Computed values

La2OSe2 [Cmc2_1, #36] / r²SCAN+rVV10 / electron mass parallel to the a-axis 0.46 m0 / effective electron mass in the b direction 0.83 m0 / m_e*[001] 0.84 m0
Ca3PtSn3Ge2 [P-62m, #189] / DFT (r2SCAN) / density of states at the Fermi level with spin-orbit coupling 0.33 per eV per atom
Ni3Si (1 0 1) [I-4, #82], treated as non-magnetic / DFT (r2SCAN) / γ_surf 2.15 J/m²
NiSi(100)/Si(111) interface with Y substituted for Ni, incorporated dose: 1.3x10^14 at/cm2 / DFT (r2SCAN) (remark: another sort of site lies lower; a lone dopant may differ; an idealized interface; this method failed its lab check) / change in electron barrier height upon doping -0.03 eV